| Formula | Space group | Theory | Result |
|---|---|---|---|
| As1 Br1 O4 Te1 | I4/mmm | r2SCAN+rVV10 | cell volume 564.2 Å³; number of atoms in the cell 28 |
| scandium iridium silicide ScIrSi | Pnma | r²SCAN | cell volume 190.9 Å³; number of atoms in the cell 12; volume per atom 15.91 Å³ |